Within DFT-r2SCAN, CuNb$_{5}$ (Cmmm, no. 65) is found to have a principal EFG component V$_{zz}$ at the Cu site of -0.44 ×10²¹ V/m², a Cu quadrupolar asymmetry parameter η$_{Q}$ of 0.72, a Cu quadrupolar coupling magnitude of 2.33 MHz and a highest nuclear quadrupole resonance frequency of copper of 1.26 MHz. ClIZn (Cmmm, no. 65) was studied in r²SCAN+rVV10, where its principal EFG component V$_{zz}$ at the Zn site equals -1.67 ×10²¹ V/m², its Zn quadrupolar asymmetry parameter η$_{Q}$ equals 0.64, its Zn quadrupolar coupling magnitude equals 4.93 MHz, its highest nuclear quadrupole resonance frequency of zinc equals 1.39 MHz, its principal EFG component V$_{zz}$ at the I site equals -41.0 ×10²¹ V/m² and its I quadrupolar asymmetry parameter η$_{Q}$ equals 0.60.